Calculated properties

## Ti5ON4 (Immm)
DFT (r2SCAN) results
remark: 88% if the elements aren't told apart
share of the equilibrium shape on its main form of face: 62 %